Calculated properties

We ran r²SCAN on AlScZn3O6 (#160) and found that its constant-volume heat capacity (Cv, 50 K) is 26 J/(mol K), its constant-volume heat capacity (Cv, 100 K) is 75 J/(mol K), its constant-volume heat capacity (Cv, 200 K) is 160 J/(mol K), its constant-volume heat capacity (Cv, 298 K) is 207 J/(mol K), its constant-volume heat capacity (Cv, 600 K) is 254 J/(mol K) and its constant-volume heat capacity (Cv, 1000 K) is 266 J/(mol K).
We ran r²SCAN on RhNi6Co (#123) and found that its energy above the convex hull is 18 meV per atom, its cohesive energy is 4.75 eV/atom, its density of states at the Fermi level is 0.99 per eV per atom, its bare electronic specific heat coefficient γ is 18.72 mJ/(mol K²) and its density is 9.63 g cm⁻³.
When Ti3Ge (#82) is calculated with r²SCAN, the energy above the convex hull is 16 meV per atom, the cohesive energy is 4.97 eV/atom, the density of states at the Fermi level is 0.82 per eV per atom, the bare electronic specific heat coefficient γ is 7.76 mJ/(mol K²) and the density is 5.36 g cm⁻³.
When KInTe2O6 (#62) is calculated with r²SCAN, the phonon entropy at 50 K is 28 J/(mol K), the phonon entropy at 100 K is 85 J/(mol K), the phonon entropy at 200 K is 182 J/(mol K), the phonon entropy at 298 K is 256 J/(mol K), the phonon entropy at 600 K is 409 J/(mol K) and the phonon entropy at 1000 K is 531 J/(mol K).
We ran r2SCAN+rVV10 on TeSe2 (#4) and found that its constant-volume heat capacity (Cv, 50 K) is 36.9 J/(mol K), its constant-volume heat capacity (Cv, 100 K) is 58.2 J/(mol K), its constant-volume heat capacity (Cv, 200 K) is 69.6 J/(mol K), its constant-volume heat capacity (Cv, 298 K) is 72.3 J/(mol K), its constant-volume heat capacity (Cv, 600 K) is 74.1 J/(mol K) and its constant-volume heat capacity (Cv, 1000 K) is 74.7 J/(mol K).
When HgMgS2 (#33) is calculated with r²SCAN, the phonon entropy at 50 K is 27.2 J/(mol K), the phonon entropy at 100 K is 56.0 J/(mol K), the phonon entropy at 200 K is 104.0 J/(mol K), the phonon entropy at 298 K is 138.4 J/(mol K), the phonon entropy at 600 K is 204.8 J/(mol K) and the phonon entropy at 1000 K is 254.8 J/(mol K).
We ran r2SCAN+rVV10 on Ti4FeTe8 (#12) and found that its energy above the convex hull is 41 meV per atom, its cohesive energy is 4.16 eV/atom, its density of states at the Fermi level is 0.45 per eV per atom, its bare electronic specific heat coefficient γ is 13.8 mJ/(mol K²), its density is 6.42 g cm⁻³ and its E_form (SOC) is -0.721 eV/atom.
When WNbSe2Te2 (#156) is calculated with PBEsol+DMFT, the electronic heat capacity coefficient is 11.358 mJ/(mol K²).
We ran r2SCAN+U, harmonic, at constant volume on CdMn7O12 (Im-3) and found that its vibrational heat capacity Cv at 298 K from r2SCAN+U harmonic phonons is 394 J/(mol K).
We ran PBEsol+DMFT on Zn6NbZrY4 (#12) and found that its electronic heat capacity coefficient is 26.63 mJ/(mol K²).
We ran r²SCAN on La4Ce3YN8 (R-3m) and found that its phonon entropy at 50 K is 34 J/(mol K), its phonon entropy at 100 K is 133 J/(mol K), its phonon entropy at 200 K is 322 J/(mol K), its phonon entropy at 298 K is 459 J/(mol K), its phonon entropy at 600 K is 725 J/(mol K) and its phonon entropy at 1000 K is 925 J/(mol K).
When Zr2MnS4 (#8) is calculated with r²SCAN, the energy above the convex hull is 71 meV per atom, the cohesive energy is 5.36 eV/atom, the density of states at the Fermi level is 0.24 per eV per atom, the bare electronic specific heat coefficient γ is 3.99 mJ/(mol K²) and the density is 4.16 g cm⁻³.